At the the Bethe-Salpeter equation for an X-ray absorption spectrum (on r²SCAN's bands) level, tetragonal TaOBr3 (No. 136) shows a BSE absorption cross-section at the first O K-edge peak of 3.16 Mb.